First-principles data

## LuCuO2 (P63/mmc)
PBEsol results
unit cell volume: 114.4 Å³
number of formula units Z: 2

## Pd3Au8 (C2/m)
r²SCAN results
conventional cell volume (Z = 2): 369.3 Å³

## Re3B (Cmcm)
PET-MAD-S 1.6 (machine-learned potential) results
cell volume: 198.5 Å³
number of formula units Z: 4
volume per atom: 12.40 Å³

## PbFe2TiO6 (R3)
MACE-MPA-0 (machine-learned potential) results
unit cell volume (hexagonal axes): 361.8 Å³
number of atoms in the cell: 30
volume per atom: 12.06 Å³

## TiNbVSn (F-43m)
r²SCAN results
volume of the conventional unit cell (16 atoms): 277.3 Å³

## Ag2In2Se3S (C2)
r2SCAN+rVV10 results
volume of the conventional unit cell: 423.0 Å³
number of formula units Z: 2
volume per atom: 26.44 Å³

## Ni2CuGa (P4/mmm)
PET-OMat-S (machine-learned potential) results
unit cell volume (Z = 1): 46.80 Å³

## Pd6AgBi (P4/mmm)
r²SCAN results
cell volume V (Z = 1): 130.5 Å³

## Hf2ZrN (Cmmm)
PET-MAD-S 1.6 (machine-learned potential) results
unit cell volume: 140.3 Å³
number of formula units Z: 2

## Mg2LaZnAs3 (P63/mmc)
PET-OMAD-S+D3(BJ) (machine-learned potential) results
unit cell volume (14 atoms): 327.3 Å³
volume per atom: 23.38 Å³

## PtAu5 (C2/m)
PBE results
unit-cell volume (12 atoms): 210.0 Å³

## NaBa3O2 (P21/m)
r²SCAN results
volume of the conventional unit cell (Z = 2): 519.6 Å³
volume per atom: 43.30 Å³

## RhPt2Sn (P4/mmm)
HSE06 results
conventional cell volume (4 atoms): 62.65 Å³

## WN (P63mc)
r²SCAN results
cell volume (Z = 8): 162.2 Å³

## Cs2Sc2PaTe6 (C2/m)
r2SCAN+rVV10 results
volume of the conventional unit cell (22 atoms): 869.2 Å³

## KNaCdSnS4 (I-4)
SCAN results
cell volume (Z = 2): 423.6 Å³

## GaIBr4Cl4 (P1)
rev-vdW-DF2 results
unit cell volume (Z = 1): 326.3 Å³
volume per atom: 32.63 Å³

## CoAl5 (P4/mmm)
r²SCAN results
conventional cell volume (Z = 1): 86.61 Å³

## ZrTiN2 (P4/mmm)
PET-OMat-S (machine-learned potential) results
unit-cell volume: 44.09 Å³
number of formula units Z: 1
volume per atom: 11.02 Å³

## CsAu3S2 (R-3m)
HSEsol results
unit cell volume (hexagonal axes, 36 atoms): 1179 Å³

## rock salt TiN
LDA results
conventional cell volume: 72.73 Å³
number of formula units Z: 4

## HfRh2Pt (P4/mmm)
MACE-MPA-0 (machine-learned potential) results
unit cell volume: 63.04 Å³
number of atoms in the cell: 4

## LiCaCuAl (F-43m)
PBE results
unit cell volume: 301.4 Å³
number of formula units Z: 4

## FeOF (P42/m)
r2SCAN+U results
unit-cell volume (Z = 4): 131.0 Å³

## SrAg2Sb2 (I4/mmm)
r2SCAN+rVV10 results
cell volume V: 260.7 Å³
number of formula units Z: 2

## Au4Bi4O4SeS3 (Imm2)
PBEsol results
unit cell volume (32 atoms): 583.6 Å³

## Ta2NbPO10 (Pm)
PBE results
unit cell volume: 187.0 Å³
number of atoms in the cell: 14

## γ-MgH2
r²SCAN results
volume of the unit cell: 118.6 Å³
number of atoms in the cell: 12

## Sr2Au3Ag4 (Fmmm)
MACE-MPA-0 (machine-learned potential) results
cell volume V: 807.8 Å³
number of formula units Z: 4

## Pd4Au3Al (I4/mmm)
r²SCAN results
volume of the conventional unit cell (Z = 2): 250.9 Å³
volume per atom: 15.68 Å³

## K2TlBr3 (Immm)
HSE06 results
volume of the conventional unit cell: 451.0 Å³
number of atoms in the cell: 12

## ZrO2 (P4/nmm)
r²SCAN results
unit cell volume (Z = 2): 62.82 Å³